| compound | symmetry | theory | enthalpy of formation [eV per atom] | experiment |
|---|---|---|---|---|
| Ti3Mn3IrRh2Sn3 | #44 | DFT-HSE06 | -0.29 | - |
| rhombohedral SbI3 | #148 | PET-MAD (a learned potential that was trained on r2SCAN), at its own relaxed structure and not DFT's | -0.39 | formation enthalpy = -23 kcal/mol, or -0.249 eV/atom (BiI3 type, 298 K) |